Computed values

Task: estimate the DFT-r2SCAN result for Nb2CoB2 (space group P4/mbm).
Answer: volume 11 Å³ per atom